First-principles data

r2SCAN+rVV10 run on amorphous ZrO2–SiO2–HfO2 (41 mol% ZrO2, 33 mol% SiO2, 26 mol% HfO2) (remark: a learned potential made the glass; this method failed its lab check; its conductivities tend to be low) finished: Allen-Feldman thermal conductivity (100 K) = 0.375 W/(m K), Allen-Feldman thermal conductivity (150 K) = 0.519 W/(m K), Allen-Feldman thermal conductivity (200 K) = 0.623 W/(m K), Allen-Feldman thermal conductivity (250 K) = 0.698 W/(m K), Allen-Feldman thermal conductivity (400 K) = 0.825 W/(m K), Allen-Feldman thermal conductivity (500 K) = 0.867 W/(m K)